Ti2Mn4Ga3 (C2/m); r²SCAN; number of 3d electrons per titanium atom in filled states 3.0; occupied Ti 3d band center relative to the Fermi level -1.62 eV; number of 3d electrons per manganese atom in filled states 5.6; occupied Mn 3d band center relative to the Fermi level -2.94 eV; number of 4s electrons per gallium atom in filled states 1.3; occupied Ga 4s band center relative to the Fermi level -6.98 eV
NiCo2RhO6 (R3); r²SCAN+U; number of 2p electrons per oxygen atom in filled states 5.0; occupied O 2p band center relative to the Fermi level -4.02 eV
CsKRe2O8 (R-3m); r²SCAN; number of 5p electrons per cesium atom in filled states 6.0; normalized first moment of the occupied Cs 5p projected density of states about the VBM -4.97 eV; number of 3p electrons per potassium atom in filled states 6.0; normalized first moment of the occupied K 3p projected density of states about the VBM -10.22 eV; number of 5d electrons per rhenium atom in filled states 3.9; normalized first moment of the occupied Re 5d projected density of states about the VBM -3.73 eV
Sc2ZnSi (P21/m); r²SCAN; number of 3d electrons per scandium atom in filled states 1.9; occupied Sc 3d band center relative to the Fermi level -1.47 eV; number of 3d electrons per zinc atom in filled states 9.9; occupied Zn 3d band center relative to the Fermi level -7.34 eV; number of 3p electrons per silicon atom in filled states 3.7; occupied Si 3p band center relative to the Fermi level -2.56 eV